NdNiSn (Pnma) by r2SCAN => electron phonon coupling lambda 0.53, three lowest branches share of lambda 18 %, superconducting temperature without 4f moments 1.1 K, superconducting temperature anisotropic without 4f moments 1.2 K, superconducting temperature by McMillan's formula without 4f moments 1.3 K, superconducting temperature by Allen and Dynes formula without 4f moments 1.3 K
AlInAs2(100) [zincblende (110)]/CdSnP2(110) by r2SCAN+rVV10 with dielectric-dependent hybrid r2SCAN band edges (remark: not checked against measurements) => valence offset (film less substrate) 0.14 eV, conduction offset (film less substrate) 0.44 eV
ZrTiGe (P4/nmm, no. 129) by r2SCAN => density of states within about 0.2 eV of the Fermi level 0.809 states/eV per atom, Drude plasma energy (mean over directions) 3.725 eV, Drude plasma energy (in the basal plane) 4.325 eV, Drude plasma energy (along c) 2.054 eV, resistivity times mean free path, ρλ (mean over directions) 12.95 10⁻¹⁶ Ω m², resistivity times mean free path, ρλ (in the basal plane) 9.755 10⁻¹⁶ Ω m²
Zr2CuSb (P21/m) by r2SCAN => mean interband ε2 from 800 to 2500 nm 22
PaMnH5 (Immm, no. 71) by r2SCAN => sizes of spin moments (with spin-orbit coupling, Pa) 0.40 μB, sizes of spin moments (with spin-orbit coupling, Mn) 0.39 μB, net spin moment (with spin-orbit coupling) 0.15 μB per formula unit
MnZnTi2O6 (R3, no. 146) by HSE06 => calculated widest gap near the Fermi level 3.198 eV, calculated gap between filled and empty levels 3.198 eV, largest spin moment on one atom 4.325 μB
ν-SmBO3, zirconium on the samarium site, Wyckoff site 2i, x = 0.44, y = 0.22, z = 0.81 by r2SCAN with HSE06 band edges (remark: 4f levels left out) => transition level above valence band (+1/0) 4.99 eV, transition level below conduction band (+1/0) 1.98 eV, transition level above valence band (-2/-3) 6.02 eV, transition level below conduction band (-2/-3) 0.94 eV
CrAl3 (Pm-3m, no. 221) by r2SCAN => calculated band gap 0.0 eV
La2AgIn (Fm-3m) by r2SCAN => mean field temperature 39 K, Curie Weiss temperature 39 K, magnon bandwidth 203 meV
CsK2IrO2 (Pnnm, no. 58) by r2SCAN+rVV10 => energy above hull 70 meV/atom, cohesive energy 3.72 eV/atom, density 5.06 g/cm³, formation energy with spin-orbit coupling -1.059 eV/atom
HoAl3 (R-3m, no. 166) by r2SCAN => shear modulus 67.6 GPa, Young's modulus 160 GPa, Poisson ratio 0.18, density 5.41 g/cm³, hydrostatic bulk modulus 82.6 GPa, universal anisotropy index 0.11 [expt.: HoAl3 (hexagonal): density = 5.372 g/cm³ (X-ray density)]
La2Nb2O5S2 (I4/mmm) by r2SCAN => electrons per atom (filled shells, O 2p) 4.8, band centre from the Fermi level (filled shells, O 2p) -5.90 eV, electrons per atom (filled shells, S 3p) 4.7, band centre from the Fermi level (filled shells, S 3p) -4.08 eV
W2O3I4 (C2/m), sheet, 2 layers by r2SCAN+rVV10 => cleavage energy 0.3 J/m²
Y4PdGe3 (Pmm2, no. 25) by r2SCAN => colour CIELAB (L*) 72, colour CIELAB (a*) 4, colour CIELAB (b*) 3, colour CIELAB (C*) 5
Cs4SrH6 (R-3c, no. 167) by r2SCAN+rVV10 => electron mass (in the ab plane) 2.8 m_e, electron mass (along c) 0.65 m_e
K2Cu3(SeO3)4 (P-1, no. 2) by HSE06 => sizes of the largest moments within atomic spheres (Cu) 0.77 μB, sizes of the largest moments within atomic spheres (O) 0.11 μB
RhTeBr (P3m1) by vdW-DF => bulk modulus 27 GPa
PbCd3S4 (Cm, no. 8), +3% equibiaxial strain in (100), other strain components zero by HSE06 => lowest optical phonon at the zone centre (negative if imaginary) 32.67 cm⁻¹
Ca2ScAg3 (P4/mmm, no. 123) by r2SCAN => lattice constant a 3.550 Å, lattice constant c 11.01 Å, density 5.369 g/cm³, mean distance to the nearest neighbour 3.055 Å
RbLiCdO2 (C2/m, no. 12) by HSE06 => calculated band gap 2.9 eV
TmAc3P2N6 (P-3m1, no. 164) by HSE06 (remark: 4f levels left out) => calculated least direct gap 2.20 eV, calculated band gap with spin-orbit coupling 1.97 eV, calculated least direct gap with spin-orbit coupling 2.18 eV
ordered BaPt3Ge0.5Si0.5 (C2/m, no. 12) by r2SCAN => volume 21 Å³ per atom
Sc2Ga2Te (R-3m, no. 166) by PBEsol with spin–orbit coupling => phonon energy below which half of the resistivity at 77 K lies 14 meV
diamond(001)–NiSi interface by r2SCAN => interface energy 3.81 J/m²